DFT results

Crystal; Functional; Band offset VBM(CdZnTe2) − VBM(CuGaS2) [eV]; Band offset CBM(CdZnTe2) − CBM(CuGaS2) [eV]
tetragonal CdZnTe2(100) [zincblende (110)] grown on tetragonal CuGaS2(110); r2SCAN+rVV10 with HSE06 band edges; 0.217; -0.437